{"compound": "InSbPAs", "space_group": "Pmm2", "method": "DFT-PBE", "unit cell volume (Z = 1) [Å³]": 98.51}
{"compound": "Ni2Ir", "space_group": "Cmcm", "method": "DFT (r2SCAN)", "unit cell volume (12 atoms) [Å³]": 142.9, "volume per atom [Å³]": 11.91}
{"compound": "copper(II) aluminate spinel", "method": "DFT (r2SCAN)", "unit cell volume [Å³]": 525.9, "number of formula units Z": 8}
{"compound": "SrSbF7", "space_group": "P-1", "method": "DFT (r2SCAN)", "unit cell volume [Å³]": 268.4, "number of atoms in the cell": 18}
{"compound": "Hf2Si2PBr", "space_group": "P4mm", "method": "DFT-PBE", "unit cell volume (Z = 1) [Å³]": 108.5}
{"compound": "Y8Ni8RuBi7", "space_group": "F-43m", "method": "DFT (r2SCAN)", "unit cell volume [Å³]": 2124, "number of atoms in the cell": 96, "volume per atom [Å³]": 22.13}
{"compound": "RhPdAs", "space_group": "P4/nmm", "method": "DFT (r2SCAN)", "unit cell volume (6 atoms) [Å³]": 93.24, "volume per atom [Å³]": 15.54}
{"compound": "TaW4Ru4", "space_group": "I4/mmm", "method": "hybrid DFT (HSE06)", "unit cell volume [Å³]": 274.4, "number of formula units Z": 2, "volume per atom [Å³]": 15.24}
{"compound": "Ni2AgSn", "space_group": "P63/mmc", "method": "LAK", "unit cell volume (8 atoms) [Å³]": 130.1}
{"compound": "tetragonal silver gallium disulfide", "method": "PET-MAD-S 1.6 (machine-learned potential)", "unit cell volume (16 atoms) [Å³]": 344.7}
{"compound": "W3FeB4", "space_group": "Pmm2", "method": "DFT (r2SCAN)", "unit cell volume (8 atoms) [Å³]": 79.28}
{"compound": "Ca2ScO3Cl", "space_group": "P4/nmm", "method": "MACE-MPA-0 (machine-learned potential)", "unit cell volume [Å³]": 220.6, "number of atoms in the cell": 14}
{"compound": "Cs5CuSb2", "space_group": "R-3m", "method": "SevenNet-0 (machine-learned potential)", "unit cell volume (hexagonal axes, 24 atoms) [Å³]": 1122}
{"compound": "cubic silver orthomolybdate", "method": "hybrid DFT (HSE06)", "unit cell volume [Å³]": 826.5, "number of formula units Z": 8}
{"compound": "SrZnPF", "space_group": "P4/nmm", "method": "DFT (r2SCAN)", "unit cell volume (Z = 2) [Å³]": 145.5}
{"compound": "LaScO3 (lanthanum scandium oxide)", "space_group": "P3m1", "method": "DFT-PBE", "unit cell volume (Z = 1) [Å³]": 70.89}
{"compound": "CsCu2Se2", "space_group": "I4/mmm", "method": "DFT (r2SCAN)", "unit cell volume (10 atoms) [Å³]": 240.5, "volume per atom [Å³]": 24.05}
{"compound": "TlCaF3", "space_group": "C2/m", "method": "r²SCAN+rVV10", "unit cell volume [Å³]": 341.0, "number of formula units Z": 4, "volume per atom [Å³]": 17.05}
{"compound": "MoAl5", "space_group": "P6_322", "method": "DFT-PBEsol", "unit cell volume (Z = 2) [Å³]": 182.0}
{"compound": "InGaS2", "space_group": "P4/mmm", "method": "PET-MAD-S 1.6 (machine-learned potential)", "unit cell volume [Å³]": 80.76, "number of formula units Z": 1}
{"compound": "MgBi2Te4", "space_group": "R-3m", "method": "DFT (LDA)", "unit cell volume (hexagonal axes) [Å³]": 651.6, "number of formula units Z": 3}
{"compound": "ordered PbS0.5Te0.5", "space_group": "Pmm2", "method": "MACE-MPA-0 (machine-learned potential)", "unit cell volume [Å³]": 130.3, "number of atoms in the cell": 4}
{"compound": "Ba4Pd2CuAuP4", "space_group": "Imm2", "method": "hybrid DFT (HSE06)", "unit cell volume (24 atoms) [Å³]": 586.6}
{"compound": "MgMn2B2", "space_group": "P4/mbm", "method": "DFT (r2SCAN)", "unit cell volume (Z = 2) [Å³]": 104.8, "volume per atom [Å³]": 10.48}